formula, symmetry, system, method, remark, result
Ca3AsN(100)/Ca3BiN(110) stack, -, -, r²SCAN+rVV10 with HSE06 band edges, -, VBM of Ca3AsN relative to Ca3BiN -0.820 eV; CBM of Ca3AsN relative to Ca3BiN 0.103 eV
InZnAgTe3, Cm, "(010) slab, film thickness 4.5 Å", HSE06, -, CBM depth below vacuum 3.35 eV
Zr6N6Te2S, P-31m, -, HISS, doubtful, theoretical band gap Eg 0.53 eV
PtVGe, P21/m, +3% (100) biaxial strain, r²SCAN+SOC, -, mean density of states in a window of roughly ±0.2 eV centred on EF 0.555 states/eV per atom
ZrPtZn3, P21/m, -, r2SCAN, -, ΔHf -0.50 eV per atom
InGaSnF6, P3m1, electrons, HSE06 with spin–orbit coupling, -, peak thermoelectric power factor per relaxation time at 300 K 5.1 ×10¹⁰ W/(m K² s); peak thermoelectric power factor per relaxation time at 600 K 18 ×10¹⁰ W/(m K² s); peak thermoelectric power factor per relaxation time at 900 K 35 ×10¹⁰ W/(m K² s)
PbSnSTe, P2/m, -, PET-OMAD-S (machine-learned potential), -, ΔHf -0.40 eV per atom
Cs2K4Pd3C6, P31m, -, r2SCAN, -, shear modulus 14 GPa; Young's modulus E 36 GPa
tungsten sulfide selenide (WSeS), P-6m2, at a temperature of 300 K, r²SCAN+rVV10, -, κph 72 W/mK; κL (isotopically pure) 89 W/mK; lattice thermal conductivity of a polycrystal with 100 nm grains 22 W/mK; thermal diffusivity α (lattice only) 38 mm²/s; volumetric heat capacity at constant volume 1.90 MJ/(m³ K); anharmonic phonon line width in % of frequency (heat-capacity-weighted average) 0.18
Rh6HoGe4, P-6m2, -, r2SCAN, -, mean atoms-in-molecules (AIM) charge on Ho 1.73 e; mean atoms-in-molecules (AIM) charge on Rh -0.47 e; mean atoms-in-molecules (AIM) charge on Ge 0.28 e
PrHSe2O6, Pca21, -, r²SCAN+rVV10, -, electron effective mass 4.00 mₑ
Ag3Hg2In3Te8, P-4, -, r²SCAN+rVV10, -, bulk modulus B0 44 GPa